Li3SmI6 in C2/m, wavelength: 193 by HSE06 with independent particles -> HSE06 absorption coefficient at 193 nm 66.25 per μm, ion-clamped IPA dielectric constant computed on HSE06 bands 4.14, Abbe value based on the HSE06 electronic structure 18.6